{"compound": "Ca3Ga2O12Si3 garnet", "system": "at 300 K", "method": "r²SCAN", "isotope-pure lattice thermal conductivity (LTC) [W m-1 K-1]": 8.0, "constant-volume volumetric heat capacity ρc_v [MJ/(m³ K)]": 2.65, "heat-capacity-weighted mean anharmonic linewidth relative to frequency (%)": 1.1, "force from third-order IFCs as % of that from second-order IFCs at classical thermal displacements": 13}